Q: What does DFT (r2SCAN) give for the yttrium nickel silicide YNi₂Si₂ in I4/mmm?
A: The unit cell volume (10 atoms) is 147.9 Å³.

Q: What does PET-OMat-S (machine-learned potential) give for the Hf-Ag compound HfAg in P4/nmm?
A: The unit cell volume (Z = 2) is 78.54 Å³ and the volume per atom is 19.63 Å³.

Q: What does DFT (LDA) give for ScZr3C in Pm-3m?
A: The unit cell volume (5 atoms) is 94.36 Å³.

Task: estimate the DFT-PBEsol result for the Ti-Co-Cu compound Ti₂CoCu in P4mm.
Answer: unit cell volume (Z = 1) 53.22 Å³